Co₂V₂O₇ (cobalt(II) pyrovanadate) (space group P2₁/c); r2SCAN+U (remark: without LO-TO splitting); highest Γ-point phonon frequency 956 cm^-1
CaSc₂HfO₆ (space group R3); r2SCAN; highest polar LO phonon frequency 705 cm^-1
Sc6Ni2Cu (space group Immm); r2SCAN; electronic DOS at the Fermi energy 1.11 per eV per atom
Cd₂Sn₂AsP₃ (space group C2), As vacancy; HSE06; (+/0) donor level above the valence band 0.36 eV; (+/0) donor level below the conduction band 0.61 eV; (0/-) acceptor level above the valence band 0.63 eV; (0/-) acceptor level below the conduction band 0.34 eV
Mg₂Ag₄Zn (space group Cmmm); r2SCAN; 44 component of the elastic stiffness tensor in Voigt notation 37.7 GPa; 55 component of the elastic stiffness tensor in Voigt notation 30.8 GPa; 66 component of the elastic stiffness tensor in Voigt notation 43.8 GPa
interface of AlₓGa₁₋ₓN (x = 0.4375) with AlₓGa₁₋ₓN (x = 0.6875), pseudomorphic on AlN(0001); HSE06 + SOC (remark: this method failed a lab check: barrier for holes); band offset VBM(Al₀.₄₃₇₅Ga₀.₅₆₂₅N) − VBM(Al₀.₆₈₇₅Ga₀.₃₁₂₅N) 0.186 eV
Li₂TiF₆ (lithium hexafluorotitanate) (space group P3̄1m), strained +2.25% in shear between [0001] and [11̄00]; PBEsol; frequency of the lowest Γ-point optical mode (negative values denote imaginary frequencies) 167.5 cm^-1; relative permittivity εr (electronic contribution, averaged over directions) 2.579; mean long-wavelength refractive index 1.606
Ir(110)/1L-PtSe₂ junction; r2SCAN+rVV10; rigid work of separation 2.038 J/m^2; interfacial spacing 2.19 Å; WF of the contact 4.899 eV
cubic boron monoarsenide, arsenic–boron divacancy (V_As–V_B); HSE06 (remark: v_As–v_B(-1) can rearrange into a lower defect; v_As–v_B(-2) can rearrange into a lower defect; v_As–v_B can rearrange into a lower defect); (-/2-) double acceptor level above the valence band 1.16 eV; (-/2-) double acceptor level below the conduction band 0.66 eV
Nb2Rh2In (space group I4/mmm); PBEsol+DMFT; largest long-lived d-shell local moment in the paramagnetic state 0.093 μB; max. instantaneous d moment 1.718 μB; effective mass enhancement 1.121
V₅Cr (space group Cmmm); r2SCAN; distance between the nearest vanadium and chromium atoms 2.54 Å; smallest vanadium–vanadium separation d_min 2.55 Å
AgHf/amorphous SiO₂ interface; r2SCAN (remark: a learned potential made the glass); eWF 3.86 eV; work function of the separated electrode 3.87 eV; unrelaxed work of adhesion 0.909 J/m^2
LaZnGa (space group Ima2); r2SCAN; V/N 22.5 Å3/atom
Hf5TaN6 (space group C2/m); r2SCAN; 11 component of the elastic stiffness tensor in Voigt notation 488 GPa; 12 component of the elastic stiffness tensor in Voigt notation 174 GPa; 13 component of the elastic stiffness tensor in Voigt notation 216 GPa; 22 component of the elastic stiffness tensor in Voigt notation 479 GPa; 23 component of the elastic stiffness tensor in Voigt notation 212 GPa; 33 component of the elastic stiffness tensor in Voigt notation 448 GPa
Ba₆PtAu₂Zn (space group R3), neutral Au vacancy (next to 1 Zn), 30-atom supercell; HSE06; density of states N(E) averaged over approximately EF ± 0.4 eV 0.684 states/eV per atom
BaMgAu (space group P4/nmm); LDA; density of states N(E) averaged over approximately EF ± 0.2 eV 0.712 states/eV per atom
SrV2O5 (space group Pmmn), at 600 K; r2SCAN+U; median free path ℓ of the phonons that carry heat 10 nm; median vg (heat carriers) 2.9 km s⁻¹; median relaxation time of heat-carrying phonons 3.6 ps
Ti₂VPd₉ (space group P4/mmm); r2SCAN; magnitude of CQ(V) 1.02 MHz; highest zero-field quadrupole resonance frequency of the V nuclei 0.219 MHz
MnFe (space group Pmmn); r2SCAN; smallest iron–iron separation d_min 2.50 Å; smallest manganese–manganese separation d_min 2.50 Å
Hf₂ZrN₄ (space group Cmcm); r2SCAN; Vzz at the Hf nucleus 6.62 ×10²¹ V/m²; quadrupole asymmetry parameter for hafnium 0.26; magnitude of CQ(Hf) 539 MHz; highest zero-field quadrupole resonance frequency of the Hf nuclei 115 MHz; Vzz at the Zr nucleus 15.7 ×10²¹ V/m²; quadrupole asymmetry parameter for zirconium 0.77
AgSeF₆ (space group P312); r2SCAN; bulk elastic modulus 31 GPa
(N₂H₅)₄(P₄O₁₂) (space group P1̄); r2SCAN+rVV10; calculated bandgap energy 5.65 eV
Ag₂GeS₃ (space group Cc); r2SCAN; bulk elastic modulus 56 GPa
MoSi2-type Zr₂Pd (space group I4/mmm); r2SCAN; ωp 4.6 eV; root mean square electron velocity on the Fermi surface 0.52 ×10⁶ m/s; Fermi-level density of states g(EF) summed over spin 0.60 per eV per atom; electron-phonon interaction constant λel-ph 0.42; transport e-ph coupling strength (λtr) 0.39; median phonon energy weighted by α_tr²F(ω)/ω 10 meV